Calculations on the thallium titanium selenide TlTi5Se8 [C2/m, No. 12] with r2SCAN+SOC yield a MCA energy of 0.055 meV per magnetic atom and a spin magnetization of 0.16 T.

Calculations on a Lu-for-Ca substitution (Lu_Ca) in calcium chromium fluoride CaCrF5 [C2/c, No. 15] (1 of 4 replaced) with OFR2 yield a total spin moment ms of the cell of 13 μB and a maximum local spin moment of 3.128 μB.